Q: What does PBEsol give for Mo2GaC MAX phase (space group P63/mmc, #194)?
A: The volume of the unit cell (Z = 2) is 104.1 Å³.

Q: What does PBEsol give for Sn3N4 (space group I-43d)?
A: The volume of the unit cell is 409.4 Å³ and the number of formula units Z is 4.

Task: estimate the r²SCAN result for cubic Bi1 Nb6 Ta1 (space group Pm-3, #200).
Answer: volume of the unit cell 150.6 Å³, number of formula units Z 1 and volume per atom 18.83 Å³

Task: estimate the r²SCAN result for MoPd2 (space group R-3m).
Answer: volume of the unit cell (hexagonal axes, 9 atoms) 136.0 Å³